First-principles data

selenium (space group P3_221, No. 154) | r2SCAN+rVV10 | electron occupation of the 4p subshell per selenium atom: 4.1 | centroid of the occupied Se 4p PDOS (E_VBM = 0): -2.99 eV
Hf5Fe6Al (space group Immm, No. 71) | r2SCAN meta-GGA | E_f: -0.1 eV per atom
MoPd7(100) (space group I4/mmm, No. 139), thickness t = 7.8 Å | HSE06 hybrid DFT (remark: doubtful: it includes the strain energy of another functional's geometry) | surface energy σ: 1.7 J/m²
RbKCu4Cl4I2 (space group Pm, No. 6), biaxially strained by +3% in the (100) plane | r2SCAN meta-GGA (remark: doubtful) | orientationally averaged effective hole mass (harmonic average): 5.385 m₀